Simulation summary

crystal, symmetry, theory, result
La2Ni3Sb4, P-4m2, r²SCAN, "resistivity × MFP, worst axis 27.8 ×10⁻¹⁶ Ω m²"
ScFe12, I4/mmm, r²SCAN, "resistivity × MFP, worst axis 18.3 ×10⁻¹⁶ Ω m²; current spin polarization 55 %"
Hf2TiS4, C2/m, r²SCAN, "resistivity × MFP, worst axis 52.8 ×10⁻¹⁶ Ω m²"